DFT results

| Crystal | Symmetry | Method | Electrons per atom (filled shells, S 3p) | Band centre from the valence band top (filled shells, S 3p) [eV] |
|---|---|---|---|---|
| C16H18O2S | P21 | r2SCAN+rVV10 | 4.1 | -2.19 |